Computed values

Crystal, Space group, Case, Method, Remark, Result
cubic scandium(III) oxide, -, interstitial Ta, HSE06, -, no-phonon line energy for electron trapping by the defect in charge state +5 3.07 eV; lattice relaxation energy for electron capture by the +5 charge state 1.08 eV; average phonon energy for electron capture in charge state +5 67 meV; lower bound on the HR factor for electron capture at charge +5 16.1; classical barrier for nonradiative electron capture in the +5 charge state 0.92 eV; peak emission energy Eem for electron capture at charge +5 (if radiative) 1.99 eV
double perovskite Ba2YSbO6, Fm-3m, Mg dopant on an Y site, r2SCAN with HSE06 band edges, -, no-phonon line energy for electron trapping by the defect in charge state 0 4.89 eV; lattice relaxation energy for electron capture by the 0 charge state 1.04 eV; average phonon energy for electron capture in charge state 0 50 meV; lower bound on the HR factor for electron capture at charge 0 20.6; classical barrier for nonradiative electron capture in the 0 charge state 3.58 eV; peak emission energy Eem for electron capture at charge 0 (if radiative) 3.85 eV
α-PbO2-type GeO2, Pbcn, Ga on Ge's site, r2SCAN with HSE06 band edges, further charges may be stable, no-phonon line energy for electron trapping by the defect in charge state 0 2.77 eV; lattice relaxation energy for electron capture by the 0 charge state 1.13 eV; average phonon energy for electron capture in charge state 0 62 meV; lower bound on the HR factor for electron capture at charge 0 18.2; classical barrier for nonradiative electron capture in the 0 charge state 0.60 eV; peak emission energy Eem for electron capture at charge 0 (if radiative) 1.64 eV
CaCN2 (calcium cyanamide), R-3m, Mn dopant on a Ca site, r2SCAN with HSE06 band edges, -, no-phonon line energy for electron trapping by the defect in charge state +1 3.69 eV
monoclinic HfO2, P21/c, Ag on Hf's site, r2SCAN with HSE06 band edges, -, "ZPL position for hole capture by a center of charge -3 3.02 eV; relaxation energy E_rel (hole capture, initial charge -3) 0.93 eV; mean energy of the phonons coupled to hole capture by a centre of charge -3 53 meV; classical activation energy for non-radiative capture of a hole by the defect with charge -3 1.18 eV; Eem (radiative h⁺ capture, initial charge -3) 2.09 eV; 300 K emission peak width (FWHM) for capture of a VBM hole by the -3 charge state 0.59 eV"
2H-molybdenum(IV) sulfide, P6_3/mmc, Ga dopant on a Mo site, HSE06, further charges may be stable, no-phonon line energy for electron trapping by the defect in charge state 0 1.11 eV; lattice relaxation energy for electron capture by the 0 charge state 0.02 eV; peak emission energy Eem for electron capture at charge 0 (if radiative) 1.09 eV; free-to-bound emission linewidth at 300 K (electron capture in charge state 0) 0.08 eV
C16H16O5S, P-1, "H vacancy, Wyckoff position 2i (0.14, 0.72, 0.47)", r2SCAN+rVV10 with HSE06 band edges, "From another starting structure this defect rearranged the whole cell, so a lower form exists, its energies are upper limits, and its levels may be wrong", no-phonon line energy for electron trapping by the defect in charge state +1 2.21 eV; lattice relaxation energy for electron capture by the +1 charge state 0.61 eV; average phonon energy for electron capture in charge state +1 106 meV; classical barrier for nonradiative electron capture in the +1 charge state 1.04 eV; peak emission energy Eem for electron capture at charge +1 (if radiative) 1.60 eV; free-to-bound emission linewidth at 300 K (electron capture in charge state +1) 0.61 eV
hexagonal gallium(III) nitride, -, Fe dopant on a Ga site, DD-RSH-CAM, -, "ZPL position for hole capture by a center of charge -1 3.32 eV; relaxation energy E_rel (hole capture, initial charge -1) 0.61 eV; mean energy of the phonons coupled to hole capture by a centre of charge -1 80 meV; lower bound to the Huang-Rhys S factor for hole capture at a centre in charge state -1 7.7; classical activation energy for non-radiative capture of a hole by the defect with charge -1 3.00 eV; Eem (radiative h⁺ capture, initial charge -1) 2.71 eV"
CaZrGeO5, P-1, Sb on Ge's site, r2SCAN with HSE06 band edges, -, "ZPL position for hole capture by a center of charge -1 3.03 eV; relaxation energy E_rel (hole capture, initial charge -1) 1.72 eV; mean energy of the phonons coupled to hole capture by a centre of charge -1 41 meV; lower bound to the Huang-Rhys S factor for hole capture at a centre in charge state -1 41.9; classical activation energy for non-radiative capture of a hole by the defect with charge -1 0.25 eV; Eem (radiative h⁺ capture, initial charge -1) 1.31 eV"
olivine-type Mg2GeS4, -, "N dopant on a S site, 4c (0.41, 0.25, 0.28)", r2SCAN with HSE06 band edges, -, no-phonon line energy for electron trapping by the defect in charge state 0 2.63 eV; lattice relaxation energy for electron capture by the 0 charge state 0.93 eV; average phonon energy for electron capture in charge state 0 33 meV; lower bound on the HR factor for electron capture at charge 0 28.0; classical barrier for nonradiative electron capture in the 0 charge state 0.78 eV; peak emission energy Eem for electron capture at charge 0 (if radiative) 1.70 eV
Fr3Lu(PO4)2, P-3m1, Ca on Lu's site, r2SCAN with HSE06 band edges, further charges may be stable, no-phonon line energy for electron trapping by the defect in charge state 0 4.66 eV; lattice relaxation energy for electron capture by the 0 charge state 1.24 eV; average phonon energy for electron capture in charge state 0 72 meV; classical barrier for nonradiative electron capture in the 0 charge state 2.37 eV; peak emission energy Eem for electron capture at charge 0 (if radiative) 3.42 eV; free-to-bound emission linewidth at 300 K (electron capture in charge state 0) 0.75 eV
orthorhombic CsAgCl2, -, Cs vacancy, r2SCAN+rVV10 with HSE06 band edges, further charges may be stable, no-phonon line energy for electron trapping by the defect in charge state 0 2.86 eV; lattice relaxation energy for electron capture by the 0 charge state 0.73 eV; average phonon energy for electron capture in charge state 0 24 meV; lower bound on the HR factor for electron capture at charge 0 31.0; classical barrier for nonradiative electron capture in the 0 charge state 1.54 eV; peak emission energy Eem for electron capture at charge 0 (if radiative) 2.13 eV
SrGaTaO5, C2/c, "F dopant on an O site, Wyckoff position 4e at (0, 0.06, 0.25)", r2SCAN with HSE06 band edges, further charges may be stable, "ZPL position for hole capture by a center of charge 0 4.73 eV; relaxation energy E_rel (hole capture, initial charge 0) 1.02 eV; mean energy of the phonons coupled to hole capture by a centre of charge 0 82 meV; lower bound to the Huang-Rhys S factor for hole capture at a centre in charge state 0 12.5; classical activation energy for non-radiative capture of a hole by the defect with charge 0 3.36 eV; Eem (radiative h⁺ capture, initial charge 0) 3.71 eV"
Li2GeO3 (lithium metagermanate), Cmc2_1, Ge-on-Li antisite defect, r2SCAN with HSE06 band edges, further charges may be stable, no-phonon line energy for electron trapping by the defect in charge state +3 3.08 eV; lattice relaxation energy for electron capture by the +3 charge state 1.19 eV; average phonon energy for electron capture in charge state +3 41 meV; lower bound on the HR factor for electron capture at charge +3 28.9; classical barrier for nonradiative electron capture in the +3 charge state 0.75 eV; peak emission energy Eem for electron capture at charge +3 (if radiative) 1.89 eV
CuAlTe2 (copper aluminum telluride), I-42d, Eu dopant on a Cu site, r2SCAN+rVV10 with HSE06 band edges, further charges may be stable, "ZPL position for hole capture by a center of charge 0 1.80 eV; relaxation energy E_rel (hole capture, initial charge 0) 0.53 eV; mean energy of the phonons coupled to hole capture by a centre of charge 0 20 meV; lower bound to the Huang-Rhys S factor for hole capture at a centre in charge state 0 26.4; classical activation energy for non-radiative capture of a hole by the defect with charge 0 0.75 eV; Eem (radiative h⁺ capture, initial charge 0) 1.27 eV"
Ag2HfF6, P-62m, Ag interstitial, r2SCAN with HSE06 band edges, -, "ZPL position for hole capture by a center of charge -1 3.29 eV; relaxation energy E_rel (hole capture, initial charge -1) 0.80 eV; mean energy of the phonons coupled to hole capture by a centre of charge -1 37 meV; lower bound to the Huang-Rhys S factor for hole capture at a centre in charge state -1 21.7; classical activation energy for non-radiative capture of a hole by the defect with charge -1 1.94 eV; Eem (radiative h⁺ capture, initial charge -1) 2.49 eV"
palmierite-type tribarium phosphate, -, "Y dopant on a Ba site, 3a position with (x, y, z) = (0, 0, 0)", r2SCAN with HSE06 band edges, -, "ZPL position for hole capture by a center of charge -3 5.80 eV; relaxation energy E_rel (hole capture, initial charge -3) 2.56 eV; mean energy of the phonons coupled to hole capture by a centre of charge -3 34 meV; lower bound to the Huang-Rhys S factor for hole capture at a centre in charge state -3 74.7; classical activation energy for non-radiative capture of a hole by the defect with charge -3 1.03 eV; Eem (radiative h⁺ capture, initial charge -3) 3.25 eV"
Sr6SnO8, Fm-3m, Sn vacancy, r2SCAN with HSE06 band edges, -, no-phonon line energy for electron trapping by the defect in charge state -1 2.42 eV; lattice relaxation energy for electron capture by the -1 charge state 0.63 eV; average phonon energy for electron capture in charge state -1 38 meV; lower bound on the HR factor for electron capture at charge -1 16.4; classical barrier for nonradiative electron capture in the -1 charge state 1.26 eV; peak emission energy Eem for electron capture at charge -1 (if radiative) 1.79 eV
hafnon (hafnium orthosilicate), -, Hf interstitial, DD-RSH-CAM, -, no-phonon line energy for electron trapping by the defect in charge state +4 4.58 eV; average phonon energy for electron capture in charge state +4 56 meV; free-to-bound emission linewidth at 300 K (electron capture in charge state +4) 0.78 eV
LiHo3Ge2O8F2, C2/c, F vacancy, r2SCAN with HSE06 band edges, further charges may be stable, "ZPL position for hole capture by a center of charge 0 4.90 eV; mean energy of the phonons coupled to hole capture by a centre of charge 0 47 meV; Eem (radiative h⁺ capture, initial charge 0) 3.67 eV"
SnO (stannous oxide), Pmn2_1, O vacancy, r2SCAN+rVV10 with HSE06 band edges, further charges may be stable, no-phonon line energy for electron trapping by the defect in charge state +1 1.35 eV; lattice relaxation energy for electron capture by the +1 charge state 0.64 eV; average phonon energy for electron capture in charge state +1 20 meV; lower bound on the HR factor for electron capture at charge +1 32.5; classical barrier for nonradiative electron capture in the +1 charge state 0.20 eV; peak emission energy Eem for electron capture at charge +1 (if radiative) 0.71 eV
AlSiSe3, P-31m, Si vacancy, r2SCAN+rVV10 with HSE06 band edges, further charges may be stable, ZPL position for hole capture by a center of charge -1 1.30 eV; classical activation energy for non-radiative capture of a hole by the defect with charge -1 0.03 eV
BaLa2PtO5, P4/mbm, Ba vacancy, r2SCAN with HSE06 band edges, further charges may be stable, no-phonon line energy for electron trapping by the defect in charge state -1 3.00 eV; lattice relaxation energy for electron capture by the -1 charge state 0.59 eV; average phonon energy for electron capture in charge state -1 72 meV; lower bound on the HR factor for electron capture at charge -1 8.2; classical barrier for nonradiative electron capture in the -1 charge state 2.43 eV; peak emission energy Eem for electron capture at charge -1 (if radiative) 2.41 eV
Ag3NbSe2S2, Cmm2, S vacancy, r2SCAN+rVV10 with HSE06 band edges, -, "ZPL position for hole capture by a center of charge -1 2.04 eV; relaxation energy E_rel (hole capture, initial charge -1) 0.14 eV; mean energy of the phonons coupled to hole capture by a centre of charge -1 25 meV; classical activation energy for non-radiative capture of a hole by the defect with charge -1 6.57 eV; Eem (radiative h⁺ capture, initial charge -1) 1.90 eV; 300 K emission peak width (FWHM) for capture of a VBM hole by the -1 charge state 0.21 eV"